r2SCAN+U+rVV10 gives Fe3KCl8 (space group No. 12) a closest Fe–Cl contact distance of 2.21 Å and a closest K–Cl contact distance of 3.16 Å.